According to DFT (r2SCAN), ordered SrSnAs0.5P0.5 [#99] has a plasma frequency along the a axis of 4.8 eV and a c-axis plasma frequency of 1.8 eV.
According to PBEsol with spin–orbit coupling, CaAuAl [Pnma] has a Drude plasma energy of 3.6 eV, a Fermi-surface rms of the electron group velocity of 0.51 ×10⁶ m/s, a logarithmic average phonon frequency ω_log of 13 meV, an Allen–Dynes root-mean-square phonon frequency ω_2 of 20 meV, an Eliashberg function moment 2∫ω α²F(ω) dω of 110 meV² and a λ-weighted median phonon energy of 17 meV.